First-principles data

Fe3Al2Si in P-3m1, #164, +1% biaxial strain in the (0001) plane; PBEsol; computed bandgap: 0.00 eV